monoclinic Rb2NaPaTe4 (P2/m) by r2SCAN meta-GGA → electronic band gap at the r2SCAN level without SOC 0.95 eV
amorphous Nb17.7Ba9Si6.7O66.6 by r2SCAN+rVV10 (remark: a learned potential made the glass; this method failed its lab check; its conductivities tend to be low) → diffuson thermal conductivity (Allen-Feldman) at room temperature 0.562 W/m-K, thermal diffusivity (300 K) 0.288 mm²/s
triclinic InAsSSe3 (P1) by DFT (PBEsol) (remark: without LO-TO splitting) → highest phonon wavenumber at q = 0 (without LO–TO splitting) 374 cm⁻¹
orthorhombic AgNiF3 (Pnma) by r2SCAN+U → AFM–PM transition temperature TN 139 K, magnetic transition temperature from mean-field theory (MFT) 194 K, paramagnetic Curie temperature θp -201 K, width of the magnon spectrum 50 meV, maximum magnon velocity v_max 17 km s⁻¹